First-principles data

Ba2PbF6 (space group Immm) by r2SCAN meta-GGA -> mean electron effective mass 0.93 m_e
Ca3SbBr2Cl (space group P4/mmm) by WC -> mean electron effective mass 0.37 m_e
elemental silicon (space group P222₁, #17) by r2SCAN meta-GGA -> mean electron effective mass 0.33 m_e; vs experimental value: Si (phase not stated): electron mass 0.19 m_e (light electrons (smaller of two masses))
BaCaFe₄O₈ (space group P-31m, #162) by r²SCAN+U -> mean electron effective mass 21.00 m_e
CuH₃IO₆·H₂O (space group P2₁2₁2₁, #19) by r²SCAN+rVV10 -> mean electron effective mass 9.70 m_e
Hg₇P₆Br₄ (space group P2₁/c, #14) by r2SCAN meta-GGA -> mean electron effective mass 0.51 m_e
SrTaNO₂ (space group Ima2, #46) by r2SCAN meta-GGA -> mean electron effective mass 0.48 m_e
SbPO₂F₆ (space group P-1, #2) by SG4 -> mean electron effective mass 1.04 m_e